crystal; space group; method; result
Ir2MnTe6; C2/m; r²SCAN; magnetic moment per formula unit 3.04 μB
trigonal Pa2N2Te; P-3m1, no. 164; r2SCAN+rVV10; total magnetic moment 0.00 μB per formula unit
tetragonal YNaRb2Sb2; P-4m2, no. 115; r2SCAN+rVV10; net magnetic moment 0.00 μB/formula unit
Na2TiTeO6; R3; r²SCAN; total magnetic moment 0.00 μB per formula unit